Calculated properties

Formula & Space group & Case & Functional & Remark & Result \\
\hline
InGeTe₃ & P3̄1m, No. 162 & interstitial H & r2SCAN+rVV10 with HSE06 band edges & - & trap level E_t − E_v (+1/-1) 0.89 eV; trap depth E_c − E_t (+1/-1) 0.16 eV \\
Au₂Se₄O₁₁ & C2/c, No. 15 & F dopant on an O site, Wyckoff position 8f (0.13, 0.05, 0.75) & DD-RSH-CAM & further charges may be stable & trap level E_t − E_v (+1/0) 2.58 eV; trap depth E_c − E_t (+1/0) 1.64 eV \\
a-LaAlO₃ & - & O self-interstitial, site average & HSE06 & this method failed its lab check; a learned potential made the glass & trap level E_t − E_v (0/-2) 1.97 eV; trap depth E_c − E_t (0/-2) 3.29 eV \\
4H-silicon carbide & - & Cl-C pair (Cl(C)–C(Si)) & HSE06 & C_Si–Cl_C(-1) can rearrange into a lower defect; C_Si–Cl_C can rearrange into a lower defect & trap level E_t − E_v (0/-1) 2.91 eV; trap depth E_c − E_t (0/-1) 0.23 eV \\
LaZn3As3 & Pnma & La on Zn's site, site 4c at 0.05 0.25 0.77 & HSE06 & further charges may be stable & trap level E_t − E_v (+1/0) 0.44 eV; trap depth E_c − E_t (+1/0) 0.00 eV \\
Zr₃Ba₄O₁₀ & I4/mmm, No. 139 & O self-interstitial & HSE06 & - & trap level E_t − E_v (0/-2) 2.50 eV; trap depth E_c − E_t (0/-2) 2.18 eV \\
Sr3WO6 & R-3 & C on O's site, site 18f at 0.03 0.18 0.41 & r2SCAN with HSE06 band edges & further charges may be stable & trap level E_t − E_v (+1/-2) 3.26 eV; trap depth E_c − E_t (+1/-2) 1.48 eV \\
orthorhombic perovskite scandium aluminate & - & Mg dopant on a Sc site & DD-RSH-CAM & further charges may be stable & trap level E_t − E_v (+1/0) 1.35 eV; trap depth E_c − E_t (+1/0) 6.89 eV; trap level E_t − E_v (0/-1) 1.44 eV; trap depth E_c − E_t (0/-1) 6.80 eV \\
Hf₄CaSr₃O₁₂ & Pm, No. 6 & Eu dopant on a Ca site & HSE06 & - & trap level E_t − E_v (+1/0) 3.16 eV; trap depth E_c − E_t (+1/0) 2.74 eV \\
strontium gallium tantalate & I4/m, No. 87 & Ti dopant on a Ta site & r2SCAN with HSE06 band edges & - & trap level E_t − E_v (0/-1) 0.90 eV; trap depth E_c − E_t (0/-1) 4.76 eV; trap level E_t − E_v (-1/-2) 5.04 eV; trap depth E_c − E_t (-1/-2) 0.62 eV \\
AgCu2PS4 & Pmn21 & Cu vacancy & r2SCAN with HSE06 band edges & - & trap level E_t − E_v (0/-1) 0.11 eV; trap depth E_c − E_t (0/-1) 2.31 eV \\
ZnCdGe₂P₄ & I4̄, No. 82 & Ge on the Zn site & HSE06 & - & trap level E_t − E_v (+2/+1) 1.01 eV; trap depth E_c − E_t (+2/+1) 0.84 eV; trap level E_t − E_v (+1/0) 1.25 eV; trap depth E_c − E_t (+1/0) 0.59 eV \\
LuTaO4 & I41/a & interstitial Ta & DD-RSH-CAM & further charges may be stable; From another starting structure this defect rearranged the whole cell, so a lower form exists, its energies are upper limits, and its levels may be wrong & trap level E_t − E_v (0/-1) 5.75 eV; trap depth E_c − E_t (0/-1) 1.48 eV \\
Cd4ZnSe5 & R3m & Se on Zn's site & r2SCAN+rVV10 with HSE06 band edges & - & trap level E_t − E_v (+1/0) 0.29 eV; trap depth E_c − E_t (+1/0) 1.28 eV; trap level E_t − E_v (0/-1) 1.48 eV; trap depth E_c − E_t (0/-1) 0.09 eV \\
antifluorite magnesium stannide & Fm3̄m, No. 225 & Sc dopant on a Mg site & r2SCAN with HSE06 band edges & - & trap level E_t − E_v (+1/0) 0.13 eV; trap depth E_c − E_t (+1/0) 0.06 eV \\
SnPt₂S₆ & C2/m, No. 12 & Pt self-interstitial & DD-RSH-CAM & further charges may be stable & trap level E_t − E_v (+1/0) 1.14 eV; trap depth E_c − E_t (+1/0) 0.86 eV \\